First-principles data

| Formula | Space group | Theory | Net spin moment (with spin-orbit coupling) [μB per formula unit] |
|---|---|---|---|
| WNi₁₂Al₃ | P4/mmm | r²SCAN | 1.11 |
| Ba₃TaO₆ | C2/m | r²SCAN | 0.99 |
| La₄Au₃In | Pmm2 | r²SCAN | 0.21 |
| La₁₂Al₅Sn | Immm | r²SCAN | 0.86 |
| Ti₁₂Sb₃Te | Pmmm | r²SCAN | 9.16 |
| Ta₅Cr₄Rh | P4/mmm | r²SCAN | 1.79 |
| Y₇Pd₂Te₂ | Imm2 | r²SCAN | 0.99 |
| RbPaCl₁₄ | P1 | r2SCAN+rVV10 | 2.00 |
| Mn7AuN2 | P4/mmm | r²SCAN | 16.92 |
| NbV₃W | C2/m | r²SCAN | 0.33 |
| HfNi₆Ga | P4/mmm | r²SCAN | 0.57 |
| Ti₁₀BBi₆ | P-31m | r²SCAN | 2.23 |